First-principles data

DFT (r2SCAN) predicts that an IrZn/amorphous Al2O3 stack (remark: a learned potential made the glass) has a work function of the parted electrode of 4.12 eV and a unrelaxed work of separation of 1.30 J/m².
DFT (r2SCAN) predicts that crystalline W3HfC4 on amorphous HfO2 (remark: a learned potential made the glass) has a work function of the parted electrode of 3.685 eV and a unrelaxed work of separation of 1.964 J/m².
DFT (r2SCAN) predicts that a crystalline Mo3NbC4/amorphous ZrO2 stack, interfacial oxygen 2 nm⁻² (remark: a learned potential made the glass) has a work function of the parted electrode of 5.148 eV and a unrelaxed work of separation of 3.092 J/m².
DFT (r2SCAN) gives a MoZn/amorphous HfO2 stack (remark: a learned potential made the glass) a work function of the parted electrode of 4.017 eV and a unrelaxed work of separation of 1.348 J/m².
DFT (r2SCAN) gives Y3Cd on amorphous ZrO2 (remark: a learned potential made the glass) a work function of the parted electrode of 3.085 eV.
DFT (r2SCAN) predicts that a crystalline TaC/amorphous HfO2 stack (remark: a learned potential made the glass) has a work function of the parted electrode of 3.521 eV and a unrelaxed work of separation of 1.930 J/m².
DFT (r2SCAN) predicts that a largely disordered Zr3Ir/amorphous Al2O3 stack, interfacial oxygen 2 nm⁻² (remark: a learned potential made the glass) has a work function of the parted electrode of 3.506 eV and a unrelaxed work of separation of 3.332 J/m².
DFT (r2SCAN) gives a Mo3W/amorphous HfO2 stack (remark: a learned potential made the glass) a work function of the parted electrode of 3.979 eV and a unrelaxed work of separation of 2.534 J/m².
DFT (r2SCAN) predicts that a NbRe/amorphous Al2O3 stack (remark: a learned potential made the glass) has a work function of the parted electrode of 3.75 eV and a unrelaxed work of separation of 2.86 J/m².
DFT (r2SCAN) gives crystalline BeNi on amorphous HfO2 (remark: a learned potential made the glass) a work function of the parted electrode of 4.598 eV and a unrelaxed work of separation of 2.425 J/m².
DFT (r2SCAN) gives a Ta3Ru/amorphous HfO2 stack (remark: a learned potential made the glass) a work function of the parted electrode of 4.107 eV and a unrelaxed work of separation of 3.149 J/m².
DFT (r2SCAN) predicts that a Mo3Ta/amorphous HfO2 stack (remark: a learned potential made the glass) has a work function of the parted electrode of 4.10 eV and a unrelaxed work of separation of 2.92 J/m².
DFT (r2SCAN) predicts that a crystalline HfWN2/amorphous Al2O3 stack, interfacial oxygen 2 nm⁻² (remark: a learned potential made the glass) has a work function of the parted electrode of 4.818 eV and a unrelaxed work of separation of 3.799 J/m².
DFT (r2SCAN) gives an Os3Ta/amorphous ZrO2 stack (remark: a learned potential made the glass) a work function of the parted electrode of 4.49 eV and a unrelaxed work of separation of 3.30 J/m².
DFT (r2SCAN) predicts that a Be3Al/amorphous ZrO2 stack (remark: a learned potential made the glass) has a work function of the parted electrode of 4.125 eV and a unrelaxed work of separation of 3.054 J/m².
DFT (r2SCAN) gives a crystalline Nb3HfC4/amorphous Al2O3 stack, interfacial oxygen 2 nm⁻² (remark: a learned potential made the glass) a work function of the parted electrode of 5.402 eV and a unrelaxed work of separation of 2.947 J/m².
DFT (r2SCAN) predicts that a crystalline Ta3Ti/amorphous ZrO2 stack, interfacial oxygen 7 nm⁻² (remark: a learned potential made the glass) has a work function of the parted electrode of 4.409 eV and a unrelaxed work of separation of 2.337 J/m².